compound; symmetry; case; functional; remark; result
BiGaTeO6; P312; Sn on Bi's site, in the growth that favours it most; r²SCAN with HSE06 band edges; further charges may be stable; "formation energy with Fermi level at valence band top (charge 0) 2.24 eV; formation energy with Fermi level at valence band top (charge -1) 4.21 eV"
LiB₁₃C₂; Imma, orthorhombic; C-site vacancy (VC), in the growth that favours it most; r²SCAN with HSE06 band edges; -; "formation energy with Fermi level at valence band top (charge -1) 3.33 eV; formation energy with Fermi level at valence band top (charge -2) 5.31 eV"
dolomite CaMg(CO3)2; R-3; Al on Mg's site, in the growth that favours it most; r²SCAN with HSE06 band edges; -; "formation energy with Fermi level at valence band top (charge +1) -2.98 eV; formation energy with Fermi level at valence band top (charge 0) 3.22 eV"
Sr₂VN₃ (strontium vanadium nitride); C2/c, monoclinic; S substitutional on N (S(N)), site 8f at 0.22 0.34 0.37, in the growth that favours it most; r²SCAN with HSE06 band edges; further charges may be stable; formation energy with Fermi level at valence band top (charge 0) 2.05 eV
Ca6GaN5; P63/mcm; interstitial N, in the growth that favours it most; r²SCAN with HSE06 band edges; further charges may be stable; "formation energy with Fermi level at valence band top (charge 0) 2.02 eV; formation energy with Fermi level at valence band top (charge -1) 3.87 eV; formation energy with Fermi level at valence band top (charge -2) 5.67 eV"
delafossite CuRhO2; R-3m; Cu on Rh's site, in the growth that favours it most; r²SCAN with HSE06 band edges; -; "formation energy with Fermi level at valence band top (charge -1) 1.42 eV; formation energy with Fermi level at valence band top (charge -2) 3.66 eV"
BiSb₇Te₁₂; C2/m, monoclinic; Sn substitutional on Bi (SnBi), in the growth that favours it most; r²SCAN+rVV10 with HSE06 band edges; -; "formation energy with Fermi level at valence band top (charge 0) 0.01 eV; formation energy with Fermi level at valence band top (charge -1) 0.01 eV"
LiAlTe2; I-42d; Te vacancy, in the growth that favours it most; r²SCAN+rVV10 with HSE06 band edges; -; "formation energy with Fermi level at valence band top (charge +2) 0.30 eV; formation energy with Fermi level at valence band top (charge +1) 1.43 eV; formation energy with Fermi level at valence band top (charge 0) 1.97 eV; formation energy with Fermi level at valence band top (charge -1) 4.55 eV; formation energy with Fermi level at valence band top (charge -2) 7.20 eV"
BaSrCu2Se2F2; P4mm; F vacancy, in the growth that favours it most; r²SCAN with HSE06 band edges; -; "formation energy with Fermi level at valence band top (charge +1) 0.78 eV; formation energy with Fermi level at valence band top (charge 0) 2.43 eV; formation energy with Fermi level at valence band top (charge -1) 5.38 eV"
ordered Mg₀.₅Hg₀.₅SnP₂; I-4, tetragonal; Sb substitutional on Sn (SbSn), site 2d at 0 0.5 0.75, in the growth that favours it most; r²SCAN+rVV10 with HSE06 band edges; -; "formation energy with Fermi level at valence band top (charge +1) 0.26 eV; formation energy with Fermi level at valence band top (charge 0) 1.59 eV; formation energy with Fermi level at valence band top (charge -1) 3.18 eV"
BaS3; P-421m; Br on S's site, site 4e at 0.18 0.68 0.48, in the growth that favours it most; r²SCAN+rVV10 with HSE06 band edges; -; "formation energy with Fermi level at valence band top (charge +1) 0.69 eV; formation energy with Fermi level at valence band top (charge 0) 1.18 eV; formation energy with Fermi level at valence band top (charge -1) 2.47 eV"
BaCu₂GeS₄; P3₁21, trigonal; K substitutional on Ba (KBa), in the growth that favours it most; r²SCAN with HSE06 band edges; -; "formation energy with Fermi level at valence band top (charge 0) 1.01 eV; formation energy with Fermi level at valence band top (charge -1) 1.10 eV"
calcite-type indium orthoborate; -; Ge substitutional on B (GeB), in the growth that favours it most; r²SCAN with HSE06 band edges; -; "formation energy with Fermi level at valence band top (charge +1) -1.48 eV; formation energy with Fermi level at valence band top (charge -1) 6.51 eV"
sulvanite-type copper vanadium selenide; -; Mn substitutional on Cu (Mn(Cu)), in the growth that favours it most; r²SCAN with HSE06 band edges; -; "formation energy with Fermi level at valence band top (charge +1) 0.04 eV; formation energy with Fermi level at valence band top (charge -1) 1.63 eV; formation energy with Fermi level at valence band top (charge -2) 3.36 eV"
PtSnTe (platinum tin telluride); Pca2₁, orthorhombic; H interstitial (Hᵢ), in the growth that favours it most; r²SCAN with HSE06 band edges; -; "formation energy with Fermi level at valence band top (charge +1) 1.08 eV; formation energy with Fermi level at valence band top (charge 0) 1.24 eV"
strontium thioaluminate; Fddd, orthorhombic; F substitutional on S (FS), site 32h at 0.01 0.35 0.5, in the growth that favours it most; r²SCAN with HSE06 band edges; -; "formation energy with Fermi level at valence band top (charge +1) -1.54 eV; formation energy with Fermi level at valence band top (charge 0) 2.11 eV; formation energy with Fermi level at valence band top (charge -1) 5.35 eV; formation energy with Fermi level at valence band top (charge -2) 10.22 eV; formation energy with Fermi level at valence band top (charge -3) 15.05 eV"